BiTeSe [No. 14]
functional: r2SCAN
density: 7.11 g/cm³
energy above competing phases: 105 meV/atom
cohesive energy: 2.57 eV/atom